r2SCAN+rVV10 run on Na4 Np1 Se5 (space group I4/m) finished: cohesive energy per atom = 3.53 eV atom⁻¹, density ρ = 4.88 g/cm^3, E_form (SOC) = -1.245 eV atom⁻¹